Calculated properties

## orthorhombic InGaN2(100) [wurtzite (11-20)] deposited on monoclinic V2Se9(110)
r²SCAN+rVV10 with HSE06 band edges results
valence band offset Ev(film) − Ev(substrate): -0.225 eV
conduction band offset Ec(film) − Ec(substrate): -0.165 eV

## monoclinic YTaO4(010) deposited on rhombohedral RbSmO2(10-14)
r²SCAN+rVV10 with HSE06 band edges results
remark: 4f levels left out
valence band offset Ev(film) − Ev(substrate): -1.35 eV
conduction band offset Ec(film) − Ec(substrate): -0.60 eV

## I4/mmm Sr4P2O(001) on P3221 SiO2(01-11)
r²SCAN+rVV10 with HSE06 band edges results
valence band offset Ev(film) − Ev(substrate): 4.08 eV
conduction band offset Ec(film) − Ec(substrate): -1.88 eV

## cubic GaP(100) deposited on orthorhombic InPO4(011)
r²SCAN+rVV10 with HSE06 band edges results
valence band offset Ev(film) − Ev(substrate): 2.66 eV
conduction band offset Ec(film) − Ec(substrate): 0.345 eV

## cubic BaF2(111) deposited on trigonal Er2O2Se(0001)
r²SCAN+rVV10 with HSE06 band edges results
remark: 4f levels left out
valence band offset Ev(film) − Ev(substrate): -5.41 eV
conduction band offset Ec(film) − Ec(substrate): 0.447 eV

## Pca21 CoAsS(100) on Fd-3m Si(100), fit 2
r²SCAN+rVV10 with HSE06 band edges results
valence band offset Ev(film) − Ev(substrate): -0.617 eV
conduction band offset Ec(film) − Ec(substrate): 0.0512 eV

## tetragonal AgInS2(101) deposited on tetragonal MgGeP2(101)
r²SCAN+rVV10 results
remark: this method missed its lab check
valence band offset Ev(film) − Ev(substrate): 0.17 eV
conduction band offset Ec(film) − Ec(substrate): -0.73 eV

## Pna21 LiB3O5(100) on P21/m HfS3(001)
r²SCAN+rVV10 with HSE06 band edges results
valence band offset Ev(film) − Ev(substrate): -2.14 eV
conduction band offset Ec(film) − Ec(substrate): 4.34 eV

## monoclinic V2Se9(110) deposited on cubic GaP(110)
r²SCAN+rVV10 with HSE06 band edges results
valence band offset Ev(film) − Ev(substrate): -0.314 eV
conduction band offset Ec(film) − Ec(substrate): -0.993 eV

## cubic CaSe(100) deposited on cubic Mg2Sn(111)
r²SCAN+rVV10 with HSE06 band edges results
valence band offset Ev(film) − Ev(substrate): -2.49 eV
conduction band offset Ec(film) − Ec(substrate): 0.315 eV

## hexagonal AlN(11-20) deposited on tetragonal ZnGa2S4(100)
r²SCAN+rVV10 with HSE06 band edges results
valence band offset Ev(film) − Ev(substrate): 1.36 eV
conduction band offset Ec(film) − Ec(substrate): 3.43 eV

## orthorhombic BaZnF4(010) deposited on cubic KZnF3(110)
r²SCAN+rVV10 with HSE06 band edges results
valence band offset Ev(film) − Ev(substrate): -0.319 eV
conduction band offset Ec(film) − Ec(substrate): 0.470 eV

## R-3m KSmS2(10-14) on R-3m LiRhO2(10-14)
r²SCAN+rVV10 with HSE06 band edges results
remark: 4f levels left out
valence band offset Ev(film) − Ev(substrate): -0.17 eV
conduction band offset Ec(film) − Ec(substrate): -0.46 eV

## cubic PbTiO3(110) deposited on tetragonal SnO2(100)
r²SCAN+rVV10 with HSE06 band edges results
valence band offset Ev(film) − Ev(substrate): 1.45 eV
conduction band offset Ec(film) − Ec(substrate): 1.30 eV

## cubic Mg2Si(110) deposited on orthorhombic ZrGeTe4(010), coincidence cell 2
r²SCAN+rVV10 with HSE06 band edges results
valence band offset Ev(film) − Ev(substrate): -0.316 eV
conduction band offset Ec(film) − Ec(substrate): -0.417 eV

## orthorhombic AlInN2(100) [wurtzite (11-20)] deposited on trigonal Pr2O2S(01-11)
r²SCAN+rVV10 with HSE06 band edges results
remark: 4f levels left out
valence band offset Ev(film) − Ev(substrate): 0.295 eV
conduction band offset Ec(film) − Ec(substrate): -1.07 eV